Computed values

a study of an altermagnet's splitting in HSE06 (with r2SCAN+U's k-mesh correction) gives CoBrCl [Pmn21] (remark: from a coarse k-mesh) a mean altermagnetic splitting in HSE06 of 0.050 eV. a study of an altermagnet's splitting in HSE06 (with r2SCAN+U's k-mesh correction) gives KFeO$_2$ (potassium monoferrite) [#46] a mean altermagnetic splitting in HSE06 of 0.047 eV. a study of an altermagnet's splitting in HSE06 (with r2SCAN+rVV10's k-mesh correction) predicts that NiAs-type manganese monotelluride has a mean altermagnetic splitting in HSE06 of 0.261 eV. a test of r2SCAN's magnetic order (no splitting calculated) gives Li$_2$ReO$_4$ [#109] a mean altermagnetic splitting in HSE06 of 0.000 eV. a test of r2SCAN's magnetic order (no splitting calculated) predicts that Ni$_3$(BO$_3$)$_2$ (trinickel diborate) [#58] has a mean altermagnetic splitting in HSE06 of 0.000 eV. a test of r2SCAN+rVV10's magnetic order (no splitting calculated) predicts that BaRuO$_3$ (barium ruthenium trioxide) [#63] has a mean altermagnetic splitting in HSE06 of 0.000 eV. a test of r2SCAN+U's magnetic order (no splitting calculated) gives Mn$_2$F$_5$ [#2] a mean altermagnetic splitting in HSE06 of 0.000 eV. a study of an altermagnet's splitting in HSE06 (with r2SCAN+U's k-mesh correction) gives LiNbO3-type manganese metastannate a mean altermagnetic splitting in HSE06 of 0.033 eV. a test of r2SCAN+rVV10's magnetic order (no splitting calculated) gives KMn2Ta2N5 [Cmc21] a mean altermagnetic splitting in HSE06 of 0.000 eV. a test of r2SCAN+rVV10's magnetic order (no splitting calculated) gives MgMn4Te5 [P63/mmc] a mean altermagnetic splitting in HSE06 of 0.000 eV. a study of an altermagnet's splitting in HSE06 (with r2SCAN+U's k-mesh correction) predicts that MoBrF$_2$ [#141] has a mean altermagnetic splitting in HSE06 of 0.080 eV. a study of an altermagnet's splitting in HSE06 (with r2SCAN's k-mesh correction) predicts that FeSiN$_2$ [#33] (remark: from a coarse k-mesh) has a mean altermagnetic splitting in HSE06 of 0.016 eV.